Calculated properties

With r2SCAN+rVV10, we obtain for ZrTe4 (space group P4/mcc) an isochoric molar heat capacity at 50 K of 58.5 J/(mol K), an isochoric molar heat capacity at 100 K of 98.0 J/(mol K), an isochoric molar heat capacity at 200 K of 117.0 J/(mol K), an isochoric molar heat capacity at 298 K of 121.0 J/(mol K), an isochoric molar heat capacity at 600 K of 124.0 J/(mol K) and an isochoric molar heat capacity at 1000 K of 124.5 J/(mol K).
With r2SCAN+rVV10, we obtain for K<sub>2</sub>GeAs<sub>2</sub> (space group No. 72) an isochoric molar heat capacity at 50 K of 53.0 J/(mol K), an isochoric molar heat capacity at 100 K of 91.5 J/(mol K), an isochoric molar heat capacity at 200 K of 114.0 J/(mol K), an isochoric molar heat capacity at 298 K of 119.5 J/(mol K), an isochoric molar heat capacity at 600 K of 123.5 J/(mol K) and an isochoric molar heat capacity at 1000 K of 124.0 J/(mol K).
Calculations on YSF (space group R-3m) with r²SCAN yield an isochoric molar heat capacity at 50 K of 13.8 J/(mol K), an isochoric molar heat capacity at 100 K of 36.6 J/(mol K), an isochoric molar heat capacity at 200 K of 59.4 J/(mol K), an isochoric molar heat capacity at 298 K of 66.9 J/(mol K), an isochoric molar heat capacity at 600 K of 72.6 J/(mol K) and an isochoric molar heat capacity at 1000 K of 74.1 J/(mol K).
Calculations on Sb<sub>4</sub>Se<sub>3</sub> (space group No. 166) with r2SCAN+rVV10 yield an isochoric molar heat capacity at 50 K of 91.7 J/(mol K), an isochoric molar heat capacity at 100 K of 142.8 J/(mol K), an isochoric molar heat capacity at 200 K of 165.2 J/(mol K), an isochoric molar heat capacity at 298 K of 170.1 J/(mol K), an isochoric molar heat capacity at 600 K of 173.6 J/(mol K) and an isochoric molar heat capacity at 1000 K of 174.3 J/(mol K).
With r²SCAN, we obtain for Li<sub>2</sub>BeSiS<sub>4</sub> (space group No. 82) an isochoric molar heat capacity at 50 K of 21.6 J/(mol K), an isochoric molar heat capacity at 100 K of 64.8 J/(mol K), an isochoric molar heat capacity at 200 K of 129.6 J/(mol K), an isochoric molar heat capacity at 298 K of 160.0 J/(mol K), an isochoric molar heat capacity at 600 K of 188.0 J/(mol K) and an isochoric molar heat capacity at 1000 K of 195.2 J/(mol K).
Calculations on MgAgAs-type ErPdSb with r²SCAN yield an isochoric molar heat capacity at 50 K of 31.2 J/(mol K), an isochoric molar heat capacity at 100 K of 57.9 J/(mol K), an isochoric molar heat capacity at 200 K of 69.9 J/(mol K), an isochoric molar heat capacity at 298 K of 72.6 J/(mol K), an isochoric molar heat capacity at 600 K of 74.4 J/(mol K) and an isochoric molar heat capacity at 1000 K of 74.7 J/(mol K).
With r²SCAN, we obtain for SmMg2H7 (space group P41212) an isochoric molar heat capacity at 50 K of 19 J/(mol K), an isochoric molar heat capacity at 100 K of 44 J/(mol K), an isochoric molar heat capacity at 200 K of 77 J/(mol K), an isochoric molar heat capacity at 298 K of 110 J/(mol K), an isochoric molar heat capacity at 600 K of 184 J/(mol K) and an isochoric molar heat capacity at 1000 K of 221 J/(mol K).
Calculations on Na<sub>2</sub>TiSi<sub>4</sub>O<sub>11</sub>·2H<sub>2</sub>O (space group No. 90) with r²SCAN yield an isochoric molar heat capacity at 50 K of 62 J/(mol K), an isochoric molar heat capacity at 100 K of 154 J/(mol K), an isochoric molar heat capacity at 200 K of 286 J/(mol K), an isochoric molar heat capacity at 298 K of 367 J/(mol K), an isochoric molar heat capacity at 600 K of 485 J/(mol K) and an isochoric molar heat capacity at 1000 K of 535 J/(mol K).